We ran r2SCAN+rVV10 on Bi4CdS7 (Cm) and found that its energy above hull (E_hull) is 15 meV per atom, its atomization energy per atom is 3.25 eV atom⁻¹, its volumetric mass density is 6.50 g/cm³ and its formation energy with SOC is -0.387 eV atom⁻¹. We ran r2SCAN+rVV10 with HSE06 band edges on antisite selenium on the zinc sublattice in ordered Mg0.8Zn0.2Se (R3m) (Δμ at the growth limit of lowest defect ΔHf) and found that its defect formation enthalpy with the Fermi energy at midgap is 1.46 eV. We ran r²SCAN on the (001) surface of Mn2Ga2Ge (C2/m) (terminated by Ga over Mn) and found that its direction-averaged surface stress (tensile positive) is 0.9 N/m. We ran r2SCAN and r2SCAN+rVV10 on MoS2 (P-6m2) (remark: signs depend on the cell's orientation) and found that its bare electronic contribution to r22 is 0.00 pm/V. When CaPtIrO6 (P-31c) is calculated with r²SCAN, the largest sphere-integrated spin magnetic moment is 1.01 Bohr magnetons. We ran r²SCAN on Y2MnAuC (P4/mmm) and found that its 2p orbital population per C atom (occupied states) is 3.5 and its EF-referenced center of mass of the occupied C 2p partial DOS is -2.73 eV. When Cr4Rh3Pt (Pmma) is calculated with r²SCAN, the mean atomic volume is 13.8 Å^3/atom. When C17H17N3O (P2_1) is calculated with r2SCAN+rVV10, the 2p orbital population per N atom (occupied states) is 3.1 and the band center ε_2p − E_VBM of occupied N states is -4.19 eV. We ran r²SCAN on the (210) surface of ScRuP (Pnma) and found that its surface energy per unit area is 1.77 J/m^2. When p-type conduction in RbCaAs (P4/nmm) is calculated with r2SCAN with spin–orbit coupling, the largest ratio of power factor to scattering time at room temperature is 17 ×10¹⁰ W/(m K² s), the largest ratio of power factor to scattering time at 600 K is 21 ×10¹⁰ W/(m K² s) and the largest ratio of power factor to scattering time at 900 K is 23 ×10¹⁰ W/(m K² s). We ran r2SCAN+rVV10 on TiSCl (C2/m) and found that its mean atomic volume is 20.2 Å^3/atom. When Sr2GeO4 (strontium orthogermanate) (P2_1/m) is calculated with r²SCAN, the zz component of the Ge electric-field-gradient tensor in its principal axis system is 2.21 ×10²¹ V/m², the asymmetry parameter η of the Ge EFG tensor is 0.87, the abs(CQ) for Ge is 10.5 MHz and the highest Ge NQR frequency is 1.63 MHz. We ran r²SCAN on LaAg3Al2 (P6/mmm) and found that its shear modulus μ is 27.6 GPa, its Young's modulus (Y) is 74.9 GPa, its lateral contraction ratio ν is 0.36, its volumetric mass density is 7.06 g/cm³, its bulk modulus under hydrostatic loading is 87.3 GPa and its universal anisotropy factor AU is 1.5. When BaBS3 (P1) is calculated with r2SCAN+rVV10 shifted to the HSE06 gap, the direct absorption edge (α = 1 μm⁻¹) is 3.50 eV, the calculated blueshift of the absorption onset from the bandgap is 0.22 eV, the direct absorption edge (α = 10 μm⁻¹) is 3.82 eV, the α at 589 nm (direct transitions only) is 0.00 per μm and the ideal solar conversion efficiency of a 0.5 micron thick PV cell without phonon-assisted absorption is 1.2 %. We ran GGA-PBEsol on CoPd2Ni2 (I4mm) and found that its mean atomic volume is 12.2 Å^3/atom. We ran r²SCAN on calcium diffusing interstitially in ordered In0.5Ga0.5As (ordered zinc-blende, charge state +2) and found that its barrier height for (0 0 1) in-plane migration is 1.24 eV. When electrons as charge carriers in Na2SiO2(OH)2·4H2O (P-1) is calculated with HSE06 with spin–orbit coupling, the Seebeck coefficient at 900 K and a carrier concentration of 1e+18 cm⁻³ is -552 uV/K, the Seebeck coefficient at 900 K and a carrier concentration of 1e+19 cm⁻³ is -355 uV/K and the Seebeck coefficient at 900 K and a carrier concentration of 1e+20 cm⁻³ is -170 uV/K. We ran r2SCAN with spin–orbit coupling on NiPd5As (P4/mmm) and found that its Ni orbital magnetic moment (spin quantization axis along b) is 0.083 Bohr magnetons and its m_orb(Ni) for M ∥ c is 0.083 Bohr magnetons. When TiAsTe (Immm) is calculated with r²SCAN, the volumetric mass density is 6.83 g/cm³, the energy above the convex hull of competing phases is 14 meV per atom, the atomization energy per atom is 4.03 eV atom⁻¹ and the total DOS at the Fermi energy is 0.12 per eV per atom. When wurtzite lithium chloride is calculated with perturbation theory (r2SCAN), the high-frequency dielectric constant used as input to AMSET is 2.4. When TaVWMo (F-43m) is calculated with r²SCAN, the unscreened intraband plasma energy is 7.48 eV, the lowest plasmon frequency is 11.14 eV, the solar absorptance at zero transmittance is 35 %, the fraction of daylight transmitted by a 10-nm-thick film is 16 % and the absorptive part ε2 of the interband dielectric function averaged from 800 to 2500 nm is 28. We ran r²SCAN on FeCuP (P4/nmm) and found that its Re(ε) at 633 nm is -0.57 and its absorptive part ε2 of the complex permittivity for 633 nm light is 27. When the (201) surface of La2Cu2In (P4/mbm) (terminated by Cu over La) is calculated with r²SCAN, the outward relaxation of surface Cu atoms relative to the slab center is -0.23 Å. When the (10-10) surface of NiAl5 (P-3m1) (t_film = 7.3 Å) is calculated with r²SCAN, the average nearest-neighbor distance is 2.562 Å, the separation of the film's two opposite outermost atomic planes is 7.404 Å and the minimum interatomic distance is 2.384 Å.